* Nb₂VAlN₂ (Imm2): r2SCAN Drude plasma energy (mean over directions) 3.465 eV, resistivity times mean free path, ρλ (mean over directions) 15.05 10⁻¹⁶ Ω m²